Compound, Space group, Case, Theory, Remark, Result
Cu2FeF6, "P21/c, no. 14", 300 K, r2SCAN+U, -, phononic part of the thermal conductivity 3.2 W/mK; kL (no isotope scattering) 3.2 W/mK; lattice thermal conductivity of a polycrystal with 100 nm grains 2.7 W/mK; lattice thermal diffusivity (D_lat) 1.1 mm²/s; isochoric heat capacity per unit volume 2.93 MJ/(m³ K); heat-capacity-weighted phonon–phonon linewidth in per cent of frequency 3.9
LiPbP3O9, P-1, at 300 K, r²SCAN, -, phononic part of the thermal conductivity 1.3 W/mK; kL (no isotope scattering) 1.3 W/mK; lattice thermal conductivity of a polycrystal with 100 nm grains 1.2 W/mK; isochoric heat capacity per unit volume 2.13 MJ/(m³ K)
Zn2Sn2As3N, "C2, no. 5", 300 K, r²SCAN, -, κph ∥ a 10 W/mK; κL along b 9.4 W/mK; lattice thermal conductivity along [001] 9.5 W/mK
CaTa4O11, "P6322, no. 182", 600 K, r²SCAN, -, κph ∥ a 1.4 W/mK; κL along b 1.4 W/mK; lattice thermal conductivity along [001] 2.3 W/mK
NaDyPd6O8, Pm-3, at 600 K, r²SCAN, -, phononic part of the thermal conductivity 5.4 W/mK; kL (no isotope scattering) 5.5 W/mK; lattice thermal conductivity of a polycrystal with 100 nm grains 4.0 W/mK; lattice thermal diffusivity (D_lat) 1.7 mm²/s; isochoric heat capacity per unit volume 3.27 MJ/(m³ K); heat-capacity-weighted phonon–phonon linewidth in per cent of frequency 3.6
KCuO2, "Cmcm, no. 63", 300 K, r²SCAN, -, phononic part of the thermal conductivity 6.2 W/mK; kL (no isotope scattering) 6.3 W/mK; lattice thermal conductivity of a polycrystal with 100 nm grains 5.3 W/mK; lattice thermal diffusivity (D_lat) 3.3 mm²/s; isochoric heat capacity per unit volume 1.90 MJ/(m³ K); heat-capacity-weighted phonon–phonon linewidth in per cent of frequency 2.6
K2PtC2, "P-3m1, no. 164", 300 K, r²SCAN, -, phononic part of the thermal conductivity 8.4 W/mK; kL (no isotope scattering) 8.5 W/mK; lattice thermal conductivity of a polycrystal with 100 nm grains 6.3 W/mK; lattice thermal diffusivity (D_lat) 5.9 mm²/s; isochoric heat capacity per unit volume 1.44 MJ/(m³ K); heat-capacity-weighted phonon–phonon linewidth in per cent of frequency 2.4
CdBeS2, "I-42d, no. 122", 300 K, r²SCAN, -, phononic part of the thermal conductivity 9.0 W/mK; kL (no isotope scattering) 9.3 W/mK; lattice thermal conductivity of a polycrystal with 100 nm grains 3.5 W/mK; lattice thermal diffusivity (D_lat) 4.9 mm²/s; isochoric heat capacity per unit volume 1.83 MJ/(m³ K); heat-capacity-weighted phonon–phonon linewidth in per cent of frequency 1.2
GdY3V4O16, C222, at 300 K, r²SCAN, -, κph ∥ a 7.9 W/mK; κL along b 6.0 W/mK; lattice thermal conductivity along [001] 6.0 W/mK
AuOF, "R-3, no. 148", 300 K, r²SCAN, -, phononic part of the thermal conductivity 3.0 W/mK; kL (no isotope scattering) 3.0 W/mK; lattice thermal conductivity of a polycrystal with 100 nm grains 1.8 W/mK; lattice thermal diffusivity (D_lat) 1.6 mm²/s; isochoric heat capacity per unit volume 1.82 MJ/(m³ K); heat-capacity-weighted phonon–phonon linewidth in per cent of frequency 1.9
GdBi2O4Cl, "P4/mmm, no. 123", 600 K, r²SCAN, -, phononic part of the thermal conductivity 3.0 W/mK; kL (no isotope scattering) 3.0 W/mK; lattice thermal conductivity of a polycrystal with 100 nm grains 2.6 W/mK; lattice thermal diffusivity (D_lat) 1.3 mm²/s; isochoric heat capacity per unit volume 2.33 MJ/(m³ K); heat-capacity-weighted phonon–phonon linewidth in per cent of frequency 6.9
HgZnS2, "P-4m2, no. 115", 300 K, r²SCAN, -, κph ∥ a 2.9 W/mK; κL along b 2.9 W/mK; lattice thermal conductivity along [001] 1.3 W/mK
MoI3, "P63/mcm, no. 193", 600 K, r2SCAN+U+rVV10, -, phononic part of the thermal conductivity 1.1 W/mK; kL (no isotope scattering) 1.1 W/mK; lattice thermal conductivity of a polycrystal with 100 nm grains 0.96 W/mK; lattice thermal diffusivity (D_lat) 1.0 mm²/s; isochoric heat capacity per unit volume 1.10 MJ/(m³ K); heat-capacity-weighted phonon–phonon linewidth in per cent of frequency 3.1
CsTlY2S4, "P-6m2, no. 187", 600 K, r2SCAN+rVV10, -, κph ∥ a 1.6 W/mK; κL along b 1.6 W/mK; lattice thermal conductivity along [001] 0.70 W/mK
AlRhF6, "R-3, no. 148", 300 K, r²SCAN, -, phononic part of the thermal conductivity 20 W/mK; kL (no isotope scattering) 20 W/mK; lattice thermal conductivity of a polycrystal with 100 nm grains 12 W/mK; lattice thermal diffusivity (D_lat) 6.8 mm²/s; isochoric heat capacity per unit volume 2.87 MJ/(m³ K); heat-capacity-weighted phonon–phonon linewidth in per cent of frequency 1.2
clinopyroxene CoGeO3, -, 300 K, r2SCAN+U, -, κph ∥ a 7.7 W/mK; κL along b 7.3 W/mK; lattice thermal conductivity along [001] 11 W/mK
wadeite-type Rb2TiSi3O9, -, 300 K, r²SCAN, -, phononic part of the thermal conductivity 2.6 W/mK; kL (no isotope scattering) 2.6 W/mK; lattice thermal conductivity of a polycrystal with 100 nm grains 2.2 W/mK; lattice thermal diffusivity (D_lat) 1.3 mm²/s; isochoric heat capacity per unit volume 2.06 MJ/(m³ K); heat-capacity-weighted phonon–phonon linewidth in per cent of frequency 2.3
Cu2CdSnTeSe3, "Cm, no. 8", 300 K, r2SCAN+rVV10, -, κph ∥ a 4.3 W/mK; κL along b 4.3 W/mK; lattice thermal conductivity along [001] 3.9 W/mK
W5Si3-type V5Si3, -, 600 K, r²SCAN, "metallic, and in good metals electrons carry most of the heat; the lattice part leaves out scattering by electrons, so may be too high", phononic part of the thermal conductivity 7.9 W/mK; kL (no isotope scattering) 8.0 W/mK; lattice thermal conductivity of a polycrystal with 100 nm grains 6.2 W/mK; lattice thermal diffusivity (D_lat) 2.6 mm²/s; isochoric heat capacity per unit volume 3.09 MJ/(m³ K); heat-capacity-weighted phonon–phonon linewidth in per cent of frequency 1.2
Y4N2Te2S, "C2/m, no. 12", 600 K, r²SCAN, -, κph ∥ a 2.2 W/mK; κL along b 2.7 W/mK; lattice thermal conductivity along [001] 2.0 W/mK
YbAl3(BO3)4, "R32, no. 155", 600 K, r²SCAN, -, κph ∥ a 3.6 W/mK; κL along b 3.6 W/mK; lattice thermal conductivity along [001] 3.9 W/mK
La2TeF4, "R-3m, no. 166", 300 K, r²SCAN, -, phononic part of the thermal conductivity 2.8 W/mK; kL (no isotope scattering) 2.8 W/mK; lattice thermal conductivity of a polycrystal with 100 nm grains 2.2 W/mK; lattice thermal diffusivity (D_lat) 1.3 mm²/s; isochoric heat capacity per unit volume 2.10 MJ/(m³ K); heat-capacity-weighted phonon–phonon linewidth in per cent of frequency 3.4
Al2GeTe, "I-42d, no. 122", 600 K, r2SCAN+rVV10, -, κph ∥ a 11 W/mK; κL along b 11 W/mK; lattice thermal conductivity along [001] 9.9 W/mK
Ba4AgAuO6, "Cmcm, no. 63", 300 K, r²SCAN, -, κph ∥ a 3.2 W/mK; κL along b 2.6 W/mK; lattice thermal conductivity along [001] 2.4 W/mK